Q: What does r²SCAN give for trigonal Y3Sc2GaN6 (P3m1)?
A: The lowest optical phonon frequency at Γ (imaginary shown as negative) is 61.39 cm-1.

Task: estimate the r²SCAN result for monoclinic Li2Cd5 (C2/c).
Answer: magnetization M 0.0 μ_B/atom

Task: estimate the HSE result for monoclinic Sc3Hf2TaN6 (C2/m).
Answer: calculated SOC-corrected band gap 0.00 eV

Task: estimate the r²SCAN result for non-crystalline (HfO2)0.68(ZrO2)0.19(TiO2)0.07(SrO)0.06 (remark: a learned potential made the glass).
Answer: static relative permittivity εr 22.174

Task: estimate the SOGGA result for BeHg4Se5 (I-4) (+0.8% biaxial strain in the (100) plane).
Answer: volume 26 Å3/atom

Q: What does r²SCAN give for HfTaP2 (Imm2)?
A: The density is 10.36 g/cm3, the ΔE vs. competing phases is 136 meV/atom, the cohesive energy is 6.37 eV atom⁻¹ and the density of states at the Fermi level is 0.52 per eV per atom.

Task: estimate the r²SCAN result for NdAsO4 (I41/a).
Answer: 5d orbital population per Nd atom (occupied states) 1.1, barycentre of the filled part of the Nd 5d band referenced to the valence band edge Ev -2.87 eV, 4s orbital population per As atom (occupied states) 0.6, barycentre of the filled part of the As 4s band referenced to the valence band edge Ev -8.02 eV, 4p orbital population per As atom (occupied states) 1.2 and barycentre of the filled part of the As 4p band referenced to the valence band edge Ev -4.52 eV

Q: What does r²SCAN give for orthorhombic Hf2Zn3Al (Pmm2)?
A: The shear modulus is 88 GPa and the Young's modulus (Y) is 214 GPa.